DFT results

1. orthorhombic BaCuInSn2 [Imm2]: PBEsol cell volume (Z = 2) 257.3 Å³
2. cubic ZrTiCo2 [Fm-3m]: PBEsol cell volume 225.3 Å³, number of atoms in the cell 16
3. orthorhombic ZrMnB4 [Pbam]: revTPSS cell volume (24 atoms) 208.8 Å³
4. orthorhombic Sc6Fe2Pb [Immm]: PBEsol cell volume 719.3 Å³, number of atoms in the cell 36
5. tetragonal Co9P [P4/m]: r2SCAN cell volume (Z = 1) 108.0 Å³
6. tetragonal ZrNb2C3 [P4/nmm]: r2SCAN cell volume 141.8 Å³, number of atoms in the cell 12
7. B1 GaAs: PBE cell volume 157.1 Å³, number of atoms in the cell 8, volume per atom 19.63 Å³
8. trigonal Ga2NAs [P3m1]: PBE+D3 cell volume (4 atoms) 68.51 Å³
9. VTi2 [Fd-3m]: MACE-MPA-0 (machine-learned potential) cell volume (Z = 8) 375.7 Å³
10. MnFeAuC [P2/m]: r2SCAN cell volume 94.78 Å³, number of formula units Z 2
11. In15RhSe16S8 [P1]: r2SCAN+rVV10 cell volume (40 atoms) 1274 Å³
12. Ba8IrPd3 [C222]: r2SCAN cell volume (24 atoms) 1087 Å³
13. tetragonal MgAl2HfO6 [P4/mmm]: MACE-MPA-0 (machine-learned potential) cell volume 97.15 Å³, number of formula units Z 1
14. 2H-SiC: optB88-vdW cell volume (Z = 2) 41.93 Å³
15. YTh3 [Pm-3m]: r2SCAN cell volume (4 atoms) 129.3 Å³
16. rock-salt SrS [Fm-3m]: PBEsol cell volume (8 atoms) 212.6 Å³
17. monoclinic MgHgTe2 [Cm]: HSE06 cell volume 552.4 Å³, number of formula units Z 4
18. monoclinic SrN3Cl [P21/m]: r2SCAN cell volume 169.9 Å³, number of formula units Z 2
19. cubic LaLi [Pm-3m]: LDA cell volume (Z = 1) 52.52 Å³
20. BiNbO4 [P-1]: HSE06 cell volume (Z = 4) 331.2 Å³
21. tetragonal Rb2CrBr4 [I4/mmm]: r2SCAN+U cell volume (14 atoms) 539.1 Å³, volume per atom 38.51 Å³
22. trigonal Be2Hg6S5Se3 [P3m1]: PBEsol cell volume (16 atoms) 378.9 Å³
23. AuSb2 [Fm-3m]: PET-OMat-S (machine-learned potential) cell volume (12 atoms) 324.3 Å³
24. MnP-type PtSi: r2SCAN cell volume 120.6 Å³, number of formula units Z 4
25. orthorhombic Mn3Fe [Pmmm]: r2SCAN+rVV10 cell volume (4 atoms) 52.08 Å³
26. InGa2Sb3 [Cc]: r2SCAN+rVV10 cell volume 728.9 Å³, number of atoms in the cell 24
27. trigonal BaYCu2Pb2 [P-3m1]: PBEsol cell volume 153.0 Å³, number of formula units Z 1
28. In2MoS2 [P-3m1]: r2SCAN+rVV10 cell volume (10 atoms) 211.4 Å³
29. rhombohedral V2CS [R-3m]: PBEsol cell volume (hexagonal axes) 132.9 Å³, number of atoms in the cell 12
30. orthorhombic Sc2AlP3 [Immm]: PET-OMat-S (machine-learned potential) cell volume (Z = 2) 216.8 Å³
31. tetragonal Nb2VB2 [P4/mbm]: r2SCAN cell volume (10 atoms) 117.6 Å³
32. monoclinic Cu2CdSiSe2Te2 [C2]: HSE06 cell volume 406.4 Å³, number of formula units Z 2, volume per atom 25.40 Å³